First-principles data

r2SCAN+U run on MnSbO2F (Cc) finished: unit-cell volume (Z = 4) = 303.6 Å³, volume per atom = 15.18 Å³
r2SCAN run on Y2ScAg2 (P4/mbm) finished: unit-cell volume (10 atoms) = 249.1 Å³
r2SCAN+D3(BJ) run on VN2F4 (P-1) finished: unit-cell volume = 106.6 Å³, number of atoms in the cell = 7, volume per atom = 15.23 Å³
r2SCAN+rVV10 run on As2Se2S (R3m) finished: unit-cell volume (hexagonal axes) = 332.2 Å³, number of atoms in the cell = 15
r2SCAN+D4 run on AgBi2 (P31m) finished: unit-cell volume = 243.0 Å³, number of formula units Z = 3
r2SCAN+U run on ZnNiGeO4 (Pnma) finished: unit-cell volume = 304.9 Å³, number of atoms in the cell = 28, volume per atom = 10.89 Å³
r2SCAN run on LaMg2Pd (Cmcm) finished: unit-cell volume = 380.6 Å³, number of formula units Z = 4
r2SCAN run on Lu2CdO2Br4 (P-3m1) finished: unit-cell volume = 211.1 Å³, number of atoms in the cell = 9